Computed values

formula; symmetry; system; method; result
cubic Cu₄PdSb; F-43m; applied [001]–[110] shear of +2.25%; PET-OMAD-S (machine-learned potential); minimum optical phonon frequency ω_min at the Γ point (imaginary modes negative) 15.46 cm⁻¹
tetragonal Ba₂GeO₄; I4/mmm; [001] axis strained uniaxially by +1%; HISS; minimum optical phonon frequency ω_min at the Γ point (imaginary modes negative) 106.8 cm⁻¹
trigonal Ga₂Cu₂ScY; P-3m1; 6 GPa; GGA-PBEsol; minimum optical phonon frequency ω_min at the Γ point (imaginary modes negative) 90.89 cm⁻¹
trigonal Li₂CaBaP₂; P-3m1; -; GGA-PBEsol; "minimum optical phonon frequency ω_min at the Γ point (imaginary modes negative) 83.23 cm⁻¹; average κ_L at 300 K 1.574 W m⁻¹ K⁻¹; phonon thermal conductivity perpendicular to the c-axis at 300 K 1.859 W m⁻¹ K⁻¹; κ_ph ∥ c at 300 K 1.002 W m⁻¹ K⁻¹; direction-averaged lattice contribution to the thermal conductivity at 300 K with every element isotopically pure 1.587 W m⁻¹ K⁻¹"
monoclinic NaHSe; P2₁/m; -; PET-OMAD-S (machine-learned potential); minimum optical phonon frequency ω_min at the Γ point (imaginary modes negative) 41.26 cm⁻¹
orthorhombic CuNiPTe₂; Cmc2₁; -; MACE-MPA-0 (machine-learned potential); minimum optical phonon frequency ω_min at the Γ point (imaginary modes negative) 20.32 cm⁻¹
hexagonal InNi₂Au₃; P-6m2; -; r²SCAN; minimum optical phonon frequency ω_min at the Γ point (imaginary modes negative) 31.46 cm⁻¹
tetragonal BiNa₂KO₄; I-42m; -; PET-OMAD-S (machine-learned potential); minimum optical phonon frequency ω_min at the Γ point (imaginary modes negative) 101.3 cm⁻¹